DFT results

Calculations on the Zr-Bi compound ZrBi2 (C2/m, no. 12) with r2SCAN+rVV10 yield a permittivity at 633 nm (ε1) of 6.3 and a permittivity at 633 nm (ε2) of 20.

Calculations on AuHf4GeN2 (P-6m2, no. 187) with N12 (remark: doubtful: it includes the strain energy of another functional's geometry) yield a formation energy of -1.11 eV/atom.